Calculations on Nb12IrAu3 (Pmmm) with r²SCAN yield a per-atom electron population of the occupied Nb(4d) states of 4.3, a centroid of the occupied Nb 4d PDOS (E_F = 0) of -2.16 eV, a per-atom electron population of the occupied Ir(5d) states of 7.7, a centroid of the occupied Ir 5d PDOS (E_F = 0) of -3.59 eV, a per-atom electron population of the occupied Au(5d) states of 9.4 and a centroid of the occupied Au 5d PDOS (E_F = 0) of -5.74 eV.